According to DFT-HSE06, monoclinic Cu2Ga2TeS3 (space group C2, no. 5) has an average nearest-neighbor distance around S (CN = 4) of 2.333 Å and an average nearest-neighbor distance around Te (CN = 4) of 2.571 Å.